{"compound": "Nb2TiC3", "space_group": "Immm", "method": "PBE", "unit cell volume (Z = 2) [Å³]": 130.7}
{"compound": "platinum titanium nitride PtTi4N3", "space_group": "#187", "method": "r2SCAN", "unit cell volume (8 atoms) [Å³]": 88.88}
{"compound": "Ge3Si5", "space_group": "#156", "method": "PBE", "unit cell volume [Å³]": 173.2, "number of formula units Z": 1}
{"compound": "Ga2In4AsSb5", "space_group": "Pmm2", "method": "r2SCAN", "unit cell volume (Z = 1) [Å³]": 382.4}
{"compound": "potassium actinium telluride KAcTe2", "space_group": "#194", "method": "PET-MAD-S 1.6 (machine-learned potential)", "unit cell volume (Z = 2) [Å³]": 329.1}
{"compound": "Ta8Cd2C4AsP", "space_group": "Imm2", "method": "r2SCAN", "unit cell volume (Z = 2) [Å³]": 473.1, "volume per atom [Å³]": 14.78}
{"compound": "GeSeS", "space_group": "#5", "method": "r2SCAN", "unit cell volume [Å³]": 1143, "number of formula units Z": 10}
{"compound": "Y3ScPt4Bi4", "space_group": "P-43m", "method": "PBEsol", "unit cell volume (12 atoms) [Å³]": 287.7}
{"compound": "Rh3CuAl2 intermetallic", "space_group": "#123", "method": "PBEsol", "unit cell volume [Å³]": 77.55, "number of atoms in the cell": 6, "volume per atom [Å³]": 12.92}
{"compound": "Y2AsN", "space_group": "#123", "method": "WC", "unit cell volume [Å³]": 77.49, "number of formula units Z": 1}
{"compound": "tantalum niobium carbide TaNbC2", "space_group": "#123", "method": "r2SCAN", "unit cell volume [Å³]": 44.77, "number of atoms in the cell": 4, "volume per atom [Å³]": 11.19}
{"compound": "HfBaNCl", "space_group": "#160", "method": "PBE", "unit cell volume (hexagonal axes) [Å³]": 245.3, "number of atoms in the cell": 12, "volume per atom [Å³]": 20.44}